trigonal BaMoAsO₆ [P312]
functional: r²SCAN
cell volume: 130.7 Å³
number of atoms in the cell: 9

hexagonal Ni₂Au [P6/mmm]
functional: r²SCAN
cell volume: 39.24 Å³
number of formula units Z: 1

orthorhombic KBeBr₃ [Cmc2₁]
functional: r²SCAN
cell volume: 617.0 Å³
number of atoms in the cell: 20

tetragonal Mg₄S₂SeTe [P4mm]
functional: GGA-PBEsol
cell volume: 163.5 Å³
number of formula units Z: 1

monoclinic CsRb₃Pd₂C₄ [Cm]
functional: GGA-PBEsol
cell volume: 529.9 Å³
number of formula units Z: 2

orthorhombic La₄Ir₃Zn [Pmm2]
functional: GGA-PBEsol
cell volume: 190.0 Å³
number of formula units Z: 1
volume per atom: 23.75 Å³

In5AlP4Sb2 [Cm]
functional: r²SCAN
cell volume (24 atoms): 666.3 Å³

monoclinic PtPdIn [C2/m]
functional: optPBE-vdW
cell volume (12 atoms): 207.8 Å³